With r²SCAN+U, we obtain for Co1 F6 Tl2 Zn1 (space group Fm-3m) an absolute local spin moment on Co including SOC of 2.66 μ_B.

Calculations on Hf6Sn2P (space group P-62m) with r2SCAN yield an average interband dielectric loss factor ε″ over the 800–2500 nm band of 35.